First-principles data

- MgZnGa2Al2O8 in Imm2: DFT-PBEsol cell volume V 279.0 Å³, number of formula units Z 2, volume per atom 9.964 Å³
- HfNbTi2O8 in Pmmm, no. 47: DFT-PBE cell volume (12 atoms) 139.2 Å³
- Na2In2SeS3 in Cm, no. 8: DFT-PBEsol unit-cell volume 343.7 Å³, number of atoms in the cell 16
- BaGeO2(SO4) in P-1, no. 2: DFT-r2SCAN unit cell volume (72 atoms) 1049 Å³
- magnesium metastannate (MgSnO3) in Cmcm, no. 63: MACE-MPA-0+D3(BJ) (machine-learned potential) unit-cell volume 218.5 Å³, number of formula units Z 4
- V4Fe3W in Im-3m, no. 229: OFR2 volume of the unit cell (16 atoms) 198.3 Å³
- In3AlAsSb3 in Pm, no. 6: MACE-MPA-0 (machine-learned potential) cell volume V 262.4 Å³, number of atoms in the cell 8
- Mn3Rh5Sb2 in R-3m, no. 166: DFT-r2SCAN unit cell volume (hexagonal axes, Z = 3) 456.3 Å³